First-principles data

KO$_{3}$Cl phase II (R3m, no. 160); PBEsol; lowest zone-center optical phonon frequency (negative if imaginary): 96.60 cm^-1
Al$_{6}$GaN$_{3}$As$_{4}$ (C2/m, no. 12); PBEsol; lowest zone-center optical phonon frequency (negative if imaginary): 62.39 cm^-1
tetradymite-type Bi2Te2Se (R-3m), -1.5% uniaxial strain along [1-100]; LDA; lowest zone-center optical phonon frequency (negative if imaginary): 42.36 cm^-1
NaGeCl$_{3}$ (R3c, no. 161), (0001) in-plane biaxial strain of +0.75%; r²SCAN; lowest zone-center optical phonon frequency (negative if imaginary): 37.32 cm^-1; relative permittivity ε$_{r}$ (electronic contribution, averaged over directions): 2.683; long-wavelength index of refraction (isotropic average): 1.638; extraordinary minus ordinary refractive index: -0.033
silicon tetrabromide (I$\bar{4}$2m, no. 121); LDA; lowest zone-center optical phonon frequency (negative if imaginary): 40.09 cm^-1
Pt$_{2}$PdFe (P4/mmm, no. 123), uniaxial strain ∥ [110]: -1.5%; PET-OMat-S (machine-learned potential); lowest zone-center optical phonon frequency (negative if imaginary): 99.01 cm^-1
1T-HfSe2 (P-3m1), -0.8% uniaxial strain along [11-20]; rev-vdW-DF2; lowest zone-center optical phonon frequency (negative if imaginary): 93.23 cm^-1
Nb$_{2}$ScSi (P4/mmm, no. 123), in the ScNb$_{2}$Al lattice; HSE06; lowest zone-center optical phonon frequency (negative if imaginary): 140.3 cm^-1
HgCd$_{3}$Mg$_{2}$S$_{6}$ (P3m1, no. 156); PBEsol; lowest zone-center optical phonon frequency (negative if imaginary): 21.30 cm^-1
carbon dioxide (Cc, no. 9); r²SCAN; lowest zone-center optical phonon frequency (negative if imaginary): 135.0 cm^-1; relative permittivity ε$_{r}$ (electronic contribution, averaged over directions): 3.067; long-wavelength index of refraction (isotropic average): 1.751; vs experiment: CO2 (cubic): refractive index = 1.4 (at 589 nm, solid CO2)
AlZnMgSr (F$\bar{4}$3m, no. 216), under 1.5 GPa; LDA; lowest zone-center optical phonon frequency (negative if imaginary): 116.3 cm^-1
LaPtSbO6 (P312), -0.8% biaxial strain in the (0001) plane; r²SCAN; lowest zone-center optical phonon frequency (negative if imaginary): 119.0 cm^-1; relative permittivity ε$_{r}$ (electronic contribution, averaged over directions): 4.495; long-wavelength index of refraction (isotropic average): 2.120; extraordinary minus ordinary refractive index: -0.192
Na$_{2}$MgSiSe$_{4}$ (I$\bar{4}$2m, no. 121), in the MgAg$_{2}$SiSe$_{4}$ lattice; PET-OMAD-S (machine-learned potential); lowest zone-center optical phonon frequency (negative if imaginary): 19.78 cm^-1
zirconia (Pca2$_{1}$, no. 29), (010) in-plane biaxial strain of -0.5%; PBEsol; lowest zone-center optical phonon frequency (negative if imaginary): 125.4 cm^-1; relative permittivity ε$_{r}$ (electronic contribution, averaged over directions): 5.527; long-wavelength index of refraction (isotropic average): 2.351; vs experiment: unstrained ZrO2 (phase not stated): electronic permittivity = 4.8 (refractive index squared), refractive index = 2.2 (at 633 nm)
Cd$_{2}$Mg$_{2}$STe$_{3}$ (Cm, no. 8), under 0.5 GPa; PBEsol; lowest zone-center optical phonon frequency (negative if imaginary): 31.10 cm^-1
Ga$_{7}$Pd (Fm$\bar{3}$m, no. 225); PBEsol; lowest zone-center optical phonon frequency (negative if imaginary): 14.83 cm^-1
BiInK$_{2}$I$_{6}$ (R3, no. 146); r²SCAN; lowest zone-center optical phonon frequency (negative if imaginary): 28.65 cm^-1; relative permittivity ε$_{r}$ (electronic contribution, averaged over directions): 5.248; long-wavelength index of refraction (isotropic average): 2.291
Ga$_{2}$AsSb (P3m1, no. 156), under 2 GPa; GAM; lowest zone-center optical phonon frequency (negative if imaginary): 39.91 cm^-1
Cd5Zn (P-6m2); HSE06; lowest zone-center optical phonon frequency (negative if imaginary): 27.73 cm^-1
Mg$_{3}$SSe$_{2}$ (Immm, no. 71); PBEsol; lowest zone-center optical phonon frequency (negative if imaginary): 107.8 cm^-1; κ$_{l}$,avg (300 K): 6.316 W m⁻¹ K⁻¹; average κ$_{L}$ at 300 K (isotopically pure): 6.437 W m⁻¹ K⁻¹
MnInF$_{3}$ (C2/m, no. 12); MACE-MPA-0 (machine-learned potential) (remark: not the ground state); lowest zone-center optical phonon frequency (negative if imaginary): 31.69 cm^-1
Y$_{3}$AsTe$_{2}$ (P$\bar{3}$m1, no. 164), +1.5% (0001) biaxial strain, out-of-plane dimension fixed; r²SCAN; lowest zone-center optical phonon frequency (negative if imaginary): 76.31 cm^-1
GaInZn$_{4}$O$_{7}$ (P6$_{3}$/mmc, no. 194), (0001) in-plane biaxial strain of +2.4%; r²SCAN; lowest zone-center optical phonon frequency (negative if imaginary): 27.06 cm^-1; relative permittivity ε$_{r}$ (electronic contribution, averaged over directions): 4.212; long-wavelength index of refraction (isotropic average): 2.052
Ca5Se4Te (I4/m); r²SCAN; lowest zone-center optical phonon frequency (negative if imaginary): 79.48 cm^-1; relative permittivity ε$_{r}$ (electronic contribution, averaged over directions): 5.260; long-wavelength index of refraction (isotropic average): 2.293; extraordinary minus ordinary refractive index: -0.001